Within r2SCAN+rVV10, melt-quenched amorphous tantalum yttrium aluminum oxide (Y/(Ta+Y+Al) = 0.14, Al/(Ta+Y+Al) = 0.06) (remark: a learned potential made the glass) is found to have a vibrational entropy at 300 K of 2.43 k_B per atom and a zero-point energy of 71.7 meV/atom.

melt-quenched amorphous hafnium lanthanum oxide (La/(Hf+La) = 0.1) was studied in r2SCAN+rVV10 (remark: a learned potential made the glass), where its vibrational entropy at 300 K equals 2.53 k_B per atom and its zero-point energy equals 65.7 meV/atom.

amorphous Si80Ca20 oxide was studied in r2SCAN+rVV10 (remark: a learned potential made the glass), where its vibrational entropy at 300 K equals 1.85 k_B per atom and its zero-point energy equals 97.6 meV/atom.

melt-quenched amorphous BSiO$_{x}$ (B:Si = 55:45) was studied in r2SCAN+rVV10 (remark: a learned potential made the glass; the cells have voids), where its vibrational entropy at 300 K equals 1.66 k_B per atom and its zero-point energy equals 118 meV/atom.

melt-quenched amorphous Sb–Te–Se (9 at.% Sb, 54 at.% Te and 37 at.% Se) was studied in r2SCAN+rVV10 (remark: a learned potential made the glass), where its vibrational entropy at 300 K equals 5.92 k_B per atom and its zero-point energy equals 18.7 meV/atom.

Within r2SCAN+rVV10, melt-quenched amorphous SnZnGaO$_{x}$ (Sn:Zn:Ga = 41:39:20) (remark: a learned potential made the glass) is found to have a vibrational entropy at 300 K of 2.51 k_B per atom and a zero-point energy of 65.7 meV/atom.

Within r2SCAN+rVV10, melt-quenched amorphous HfSiZrTaO$_{x}$ (Hf:Si:Zr:Ta = 75:9:9:7) (remark: a learned potential made the glass) is found to have a vibrational entropy at 300 K of 2.35 k_B per atom and a zero-point energy of 71.3 meV/atom.

melt-quenched amorphous In–Se (13 at.% In and 87 at.% Se) was studied in r2SCAN+rVV10 (remark: a learned potential made the glass), where its vibrational entropy at 300 K equals 5.34 k_B per atom and its zero-point energy equals 23.6 meV/atom.

melt-quenched amorphous Na$_{2}$O-La$_{2}$O$_{3}$-B$_{2}$O$_{3}$ (49 mol% Na$_{2}$O and 1 mol% La$_{2}$O$_{3}$, balance B$_{2}$O$_{3}$) was studied in r2SCAN+rVV10 (remark: a learned potential made the glass), where its vibrational entropy at 300 K equals 2.27 k_B per atom and its zero-point energy equals 96.6 meV/atom.

melt-quenched amorphous ZnWGaO$_{x}$ (Zn:W:Ga = 65:20:15) was studied in r2SCAN+rVV10 (remark: a learned potential made the glass), where its vibrational entropy at 300 K equals 2.75 k_B per atom and its zero-point energy equals 65.0 meV/atom.

Within DFT-r2SCAN, a-Co–Zr–Ge–P (56 at.% Co, 11 at.% Zr, 14 at.% Ge and 19 at.% P) (remark: a learned potential made the glass) is found to have a vibrational entropy at 300 K of 3.45 k_B per atom and a zero-point energy of 40.1 meV/atom.

melt-quenched amorphous indium zinc tungsten oxide (Zn/(In+Zn+W) = 0.12, W/(In+Zn+W) = 0.06) was studied in r2SCAN+rVV10 (remark: a learned potential made the glass), where its vibrational entropy at 300 K equals 2.73 k_B per atom and its zero-point energy equals 60.7 meV/atom.

amorphous In38Zn34Hf28 oxide was studied in r2SCAN+rVV10 (remark: a learned potential made the glass), where its vibrational entropy at 300 K equals 2.72 k_B per atom and its zero-point energy equals 60.7 meV/atom.

Within r2SCAN+rVV10, melt-quenched amorphous Ge–Si–Se–S (5 at.% Ge, 26 at.% Si, 56 at.% Se and 13 at.% S) (remark: a learned potential made the glass) is found to have a vibrational entropy at 300 K of 4.11 k_B per atom and a zero-point energy of 40.2 meV/atom.

Within r2SCAN+rVV10, amorphous Al58Si42 oxynitride with 18% N (remark: a learned potential made the glass) is found to have a vibrational entropy at 300 K of 1.55 k_B per atom and a zero-point energy of 98.4 meV/atom.

melt-quenched amorphous TiZrAlO$_{x}$ (Ti:Zr:Al = 60:25:15) was studied in r2SCAN+rVV10 (remark: a learned potential made the glass), where its vibrational entropy at 300 K equals 2.02 k_B per atom and its zero-point energy equals 75.5 meV/atom.